Simulation summary

| compound | space group | case | method | remark | result |
|---|---|---|---|---|---|
| Ca2Pt2GaGe3 | Cm | - | r2SCAN | - | shortest Pt–Ge distance 2.60 angstrom; shortest Pt–Ga distance 2.62 angstrom; shortest Ca–Pt distance 2.94 angstrom |
| SrMg30NiO32 | P4/mmm | - | r²SCAN+U | - | Sr-site V_zz 1.37 ×10²¹ V/m²; Sr quadrupolar asymmetry parameter η_Q 0.00; absolute value of the nuclear quadrupole coupling constant of strontium 10.1 MHz; highest-frequency Sr NQR line 1.69 MHz; Ni-site V_zz -10.3 ×10²¹ V/m²; Ni quadrupolar asymmetry parameter η_Q 0.00 |
| brannerite-type ZnV2O6 | C2/m | Si on V's site | r²SCAN with HSE06 band edges | - | (-/0) acceptor level above the valence band 1.28 eV; (-/0) acceptor level below the conduction band 2.54 eV |
| crystalline ruthenium/a-HfO2 interface, with 7 O/nm² at the interface | - | - | r²SCAN with HSE06 band edges | a learned potential made the glass; doubtful | E_F − E_v at the interface 2.419 eV |